First-principles data

optB88-vdW predicts that Rb2Li2ZrS4 (space group C2, no. 5) (remark: doubtful: it includes the strain energy of another functional's geometry) has an energy relative to the C222 order with 100% unlike pairs of 114.5 meV/atom.